Calculated properties

When Au2Ti6N5(001) in P4/mmm is calculated with r2SCAN meta-GGA, the adsorption energy of F by r2SCAN is -1.73 eV.